DFT results

MACE-MPA-0 (machine-learned potential) predicts that Nb3Mo3IrAl (R3) has a unit cell volume (hexagonal axes, Z = 3) of 392.8 Å³.
r²SCAN+rVV10 predicts that HfTiSe3 (P3m1) has a volume of the conventional unit cell (30 atoms) of 662.1 Å³.
r2SCAN meta-GGA gives Pt3Cd4Ga2 (I4/mmm) a unit cell volume of 362.9 Å³, a number of atoms in the cell of 18 and a volume per atom of 20.16 Å³.
SOGGA11 gives Y2CoNiIn4 (Amm2) a unit cell volume of 354.4 Å³ and a number of atoms in the cell of 16.